Simulation summary

According to r2SCAN+rVV10, CsAg2TaSe4 (Ama2) (no spin) has a heat of formation of -0.8 eV atom⁻¹.
According to r2SCAN+D4, LiBr (P63/mmc) has a magnetization M of 0.0 μB per atom.
According to r2SCAN+rVV10, ZrSnF<sub>6</sub> (P2/c, no. 13) has a wavenumber of the lowest optical phonon at the Γ point of 47 1/cm, a wavenumber of the highest vibrational mode at the Brillouin zone center with TO–LO splitting of 590 1/cm and a lowest principal value of static ε<sub>r</sub> of 10.02.
At the HSEsol level, Tl2HgSnTe4 (I-42m) shows a heat of formation of -0.3 eV atom⁻¹.
At the WC level, K<sub>3</sub>TaNb<sub>2</sub>O<sub>9</sub> (Cm, no. 8) (remark: doubtful: it includes the strain energy of another functional's geometry) shows a heat of formation of -2.7 eV atom⁻¹.
At the r2SCAN level, Co2PtCu (R-3m) shows a density of 12.83 g cm⁻³, an energy relative to competing phases of 14 meV per atom, a cohesive energy per atom of 4.87 eV atom⁻¹ and a DOS at the Fermi level of 0.47 per eV per atom.
According to r2SCAN, LiBa2CuF6 (Fm-3m) has a density of 5.62 g cm⁻³, an energy relative to competing phases of 142 meV per atom and a cohesive energy per atom of 4.78 eV atom⁻¹.
At the r2SCAN+rVV10, averaged at 300 K level, BaCa<sub>3</sub>Te<sub>4</sub> (P6<sub>3</sub>/mmc, no. 194) shows a ⟨m<sub>h</sub>*⟩ of 0.44 m_e.
At the r2SCAN, of the electrons alone, at long wavelengths level, defect chalcopyrite ZnGa2Te4 (I-4) shows a double refraction of 0.027 and a RI of 3.014.
At the PBEsol level, Si<sub>2</sub>CSn (Fmm2, no. 42) (under uniaxial strain of +2% in the [001] direction, other dimensions fixed) shows a strain energy of 3.844 meV per atom and a uniaxial stress σ (positive in tension) of 3.402 GPa.
At the vdW-DF-cx level, YCBr (C2/m, no. 12) shows a magnetization M of 0.0 μB per atom.
At the r2SCAN level, ScRu<sub>6</sub>P<sub>4</sub> (P-6m2, no. 187) shows an intraband plasma energy at the r2SCAN level of 3.09 eV, a line resistivity at 8 nm linewidth and 300 K (square cross-section, r2SCAN) of 32.3 μΩ cm, a phonon-limited resistivity at 77 K from the Ziman formula (r2SCAN) of 6.40 μΩ cm, a temperature coefficient of the phonon-limited resistivity at 300 K of 0.381 % per K, an electron transport lifetime τ<sub>tr</sub> at 300 K (Drude model, r2SCAN) of 10.7 fs and a r2SCAN electrical resistivity anisotropy ratio (max/min) of 4.09.
At the r2SCAN level, Li3BN2 (C2/c) shows a density of 1.79 g cm⁻³ and a cohesive energy per atom of 4.36 eV atom⁻¹. In the lab, Li3BN2 (α, tetragonal, P42212) shows a density of 1.75 g/cm³ (experimental density).
At the PBE+D3(BJ) level, a 2D sheet of Zn<sub>2</sub>NCl (R3m, no. 160) (3 monolayers) shows an energy of cleavage of 0.4 J/m^2.
At the PBEsol level, wurtzite CdTe shows a minimum optical phonon frequency ω<sub>min</sub> at the Γ point (imaginary modes negative) of 26.95 1/cm, a directionally averaged lattice thermal conductivity κ<sub>L</sub> at 300 K of 5.045 W/mK, a 300 K lattice thermal conductivity (LTC) transverse to the c axis of 4.812 W/mK, a c-axis lattice thermal conductivity at 300 K of 5.511 W/mK and an average lattice thermal conductivity of the isotopically pure crystal at 300 K of 5.135 W/mK. Experimentally, CdTe (F-43m) has a thermal conductivity of 6.28 W/(m K). Experimentally, CdTe (zincblende, F-43m) has a thermal conductivity of 0.06 W/(cm K).
At the SCAN level, B4 MgSe shows a heat of formation of -1.4 eV atom⁻¹. In the lab, MgSe (NaCl type (B1), Fm-3m) shows a formation enthalpy of -272 kJ/mol (298 K).
At the PET-OMat-S (machine-learned potential) level, WMo3 (P4/mmm) shows a heat of formation of 0.0 eV atom⁻¹.
According to r2SCAN+D4, Ge<sub>3</sub>TeF<sub>6</sub> (P1, no. 1) has a density of 4.28 g cm⁻³.
At the PBE level, Li<sub>2</sub>UN<sub>2</sub> (I4<sub>1</sub>/amd, no. 141) shows a density of 8.07 g cm⁻³, an energy relative to competing phases of 189 meV per atom, a cohesive energy per atom of 4.77 eV atom⁻¹ and a DOS at the Fermi level of 0.93 per eV per atom.
According to PBEsol, Zn<sub>2</sub>HgSSe<sub>2</sub> (I-4m2, no. 119) has an elastic stiffness c13 of 54.77 GPa, an elastic stiffness c33 of 84.31 GPa, an elastic stiffness c44 of 32.03 GPa, a Hill-averaged Poisson ratio of 0.337, a v<sub>L</sub> (polycrystal) of 3.920 km s⁻¹ and a transverse elastic wave velocity in the polycrystal of 1.945 km s⁻¹.
At the r2SCAN+rVV10 level, NaZnPS<sub>4</sub> (I-4, no. 82) shows a pressure coefficient of the mean refractive index of 18.90 10⁻³ per GPa, a maximum acousto-optical figure of merit n⁶p²/(ρv³) for longitudinal sound waves of 26.09 10⁻¹⁵ s³/kg and a largest Brillouin scattering figure of merit n⁷p²/ρv of 748.6 10⁻⁹ m² s/kg.
At the LAK level, OsO<sub>2</sub> (P4<sub>2</sub>/mnm, no. 136) shows an average DOS within approximately ±0.2 eV of the Fermi level of 0.338 states/eV per atom.
According to r2SCAN+rVV10, the (100) surface of LiNpO4 (P21/c) has a surface semi-local DFT ionization potential (IP) of 5.73 eV and a surface semilocal EA of 4.26 eV.
At the vdW-DF-cx level, Li2BaTa2O7 (I4/mmm) (+1.5% uniaxial strain along [110], other dimensions held) shows a hole effective mass (harmonic mean over directions) of 1.422 m_e.